formula; symmetry; functional; net spin moment [μB per atom]
Ti-Mn compound Ti₂Mn; I4/mmm; r²SCAN; 0.38